r²SCAN predicts that orthorhombic CuIn3Si2 (No. 63) has a total magnetic moment per formula unit of 0.00 μ_B.
r2SCAN+D3(BJ) predicts that monoclinic V4Se3S5 (No. 8) (remark: another spin order may be lower) has a net magnetisation of 4.09 μB per formula unit.
r2SCAN+rVV10 predicts that orthorhombic Pd2Au3In3 (No. 55) has a total spin moment of 0.00 μB/formula unit.
r²SCAN gives monoclinic Sr2LuIrO6 (No. 14) a magnetic moment per formula unit of 2.0 μB.
r²SCAN predicts that cubic IrB2 (No. 225) has a total spin moment of 0.00 μB/formula unit.
r2SCAN+rVV10 gives defect chalcopyrite HgGa2Se4 (No. 82) a net moment of 0.00 μB/formula unit.
rev-vdW-DF2 gives CdI2-type FeBr2 (P-3m1) a net magnetisation of 0.00 μB per formula unit.
r²SCAN gives tetragonal Cr5BeB4 (No. 83) a magnetic moment per formula unit of 0.00 μB.